V4Au [I4/m] by PET-OMAD-S (machine-learned potential) => unit cell volume (Z = 2) 135.8 Å³
Li4Sr4As3P [Pm] by r2SCAN => volume of the conventional unit cell 274.0 Å³, number of formula units Z 1, volume per atom 22.83 Å³
rock-salt barium monoxide [Fm-3m, no. 225] by PET-OMat-S (machine-learned potential) => volume of the unit cell (8 atoms) 176.6 Å³
tetragonal Sr4Ru2CoNiSi4 [I-42m, no. 121] by r2SCAN+rVV10 => cell volume V (24 atoms) 568.1 Å³